Simulation summary

PET-OMAD, harmonic (on a structure that the potential relaxed and DFT didn't) gives Na5PbSb (Cm) an upper-to-lower edge frequency ratio of the lowest phonon band gap (machine-learning potential, 1 if no gap) of 1, a zero-point energy from a machine-learned potential of 19.7 meV per atom, a S_vib (298 K, MLIP) of 316.4 J/(mol K) and a harmonic phonon heat capacity at 298 K calculated with a machine-learned potential of 170.1 J/(mol K).
PBEsol gives S3 Se1 Zn4 (P-43m) an average linear thermal expansion coefficient at 300 K of 6.826 ×10⁻⁶ K⁻¹, an average Grüneisen parameter at 300 K of 0.814, a constant-pressure heat capacity at 300 K of 183.36 J/(mol K) and a S_298.15 of 248.48 J/(mol K).
PET-OMAD-S (machine-learned potential) gives Pd2 Si2 Zr1 (I4/mmm) a lowest q = 0 optical phonon frequency ν_opt (minus sign if imaginary) of 105.9 cm⁻¹, an average linear thermal expansion coefficient at 300 K of 10.01 ×10⁻⁶ K⁻¹, an average Grüneisen parameter at 300 K of 2.075, a constant-pressure heat capacity at 300 K of 113.90 J/(mol K) and a S_298.15 of 145.95 J/(mol K).
self-consistent phonons (a learned potential corrected by r2SCAN+rVV10, on DFT's structure as the potential relaxed it when warm) predicts that Na1 Sc1 Te2 (R-3m) has an onset temperature of phonon stability (SCPH, ML potential corrected to r²SCAN) of 0.0 K, a static ω of the softest cell-doubling phonon (T = 300 K, SCPH, r²SCAN-corrected ML potential) of 33 cm⁻¹, a lowest static optical phonon frequency at Γ (SCPH, r²SCAN-corrected potential, 300 K) of 90 cm⁻¹, a static frequency of the softest supercell mode at 300 K from SCPH with an r2SCAN-corrected MLIP of 33 cm⁻¹, a SCPH phonon entropy S_ph(300 K) from an ML potential with an r²SCAN correction of 158.4 J/(mol K) and a F_vib(300 K, SCPH, r2SCAN-corrected MLIP) of -43.1 meV per atom.
PET-OMAD-S (machine-learned potential) predicts that matlockite-type BaFCl (P4/nmm) has a S_298.15 of 108.96 J/(mol K).
r2SCAN, harmonic predicts that Ca1 H3 Rh1 (Pm-3m) has a ratio of upper to lower edge energy of the lowest-energy phonon gap with the r2SCAN meta-GGA (taken as 1 if gapless) of 2.51, a DFT-r2SCAN zero point energy of 117.1 meV per atom and a r2SCAN phonon entropy S_ph(298 K) of 72.5 J/(mol K).
r2SCAN, harmonic, at constant volume gives cubic perovskite CaNiH3 (at: R) a harmonic phonon specific heat C_ph at 298 K using the r2SCAN functional of 63.5 J/(mol K).
PBEsol gives Se1 Te1 Zn2 (R3m) a lowest q = 0 optical phonon frequency ν_opt (minus sign if imaginary) of 45.26 cm⁻¹, an average linear thermal expansion coefficient at 300 K of 8.371 ×10⁻⁶ K⁻¹, a basal-plane linear expansion coefficient α_⊥ at 300 K of 9.038 ×10⁻⁶ K⁻¹, a linear thermal expansivity along c at 300 K of 7.037 ×10⁻⁶ K⁻¹, an average Grüneisen parameter at 300 K of 0.897 and a constant-pressure heat capacity at 300 K of 96.16 J/(mol K).